Crystal	Symmetry	System	Functional	Result
TaVPt6	Cmmm, orthorhombic	+1.6% equibiaxial strain in (001)	PBEsol+DMFT	maximum long-time d-shell magnetic moment in the paramagnetic phase 0.759 Bohr magnetons; max. d-shell μ_inst 2.030 Bohr magnetons; m*/m_band 1.371
Ba2NpVO6	Fm-3m, cubic	-	r2SCAN shifted to the HSE06 gap	n∞ 2.44; optical permittivity ε_opt 5.95; lowest photon energy with direct absorption coefficient α_dir ≥ 1 μm⁻¹ 2.02 eV; calculated E_onset − Eg 0.22 eV; lowest photon energy with direct absorption coefficient α_dir ≥ 10 μm⁻¹ 2.09 eV
KLi2UCl6	C2/c	-	r2SCAN+U	magnitude of the U spin magnetic moment with spin-orbit coupling 2.61 Bohr magnetons; net μ_spin (SOC) 2.90 μB per formula unit
ErWB4	Pbam	-	r²SCAN	stiffness coefficient c11 514 GPa; stiffness coefficient c12 97.3 GPa; stiffness coefficient c13 105 GPa; stiffness coefficient c22 510 GPa; stiffness coefficient c23 115 GPa; stiffness coefficient c33 455 GPa
2H-silver	-	[0001]–[11-20] shear strain: +2.25%	PBEsol	density of electronic states g(E) within roughly 0.2 eV on either side of the Fermi level 0.281 states/eV per atom; mean Fermi velocity ⟨vF⟩ 13.24 10⁵ m/s; strain energy per atom 0.413 meV atom⁻¹; shearing stress (τ) 0.563 GPa
lithium calcium silicate (Li2CaSiO4)	I-42m, tetragonal	-	r²SCAN	frequency of the most intense IR-active phonon 889 1/cm; infrared intensity IIR of the strongest IR-active phonon 1505 km/mol; ΣI_IR 4802 km/mol; highest polar longitudinal optical phonon frequency 1002 1/cm
K2PdVSe4	Fddd, orthorhombic	-	r2SCAN+rVV10	calculated bandgap 0.00 eV
MgYScHfO6	R3, rhombohedral	-1.2% equibiaxial strain in (0001)	HSE06+BSE	Eb (lowest direct exciton) 1.011 eV; optical gap (lowest bright exciton) 5.462 eV; index of refraction n at a wavelength of 589 nm accounting for electron-hole attraction 2.080